Computed values

rigid-ion Morse (force field) run on BaSrZr2O6 [Cmmm] finished: unit cell volume = 291.4 Å³, number of formula units Z = 2
PBEsol run on TaNb3P2N2 [Pm] finished: unit-cell volume = 105.7 Å³, number of formula units Z = 1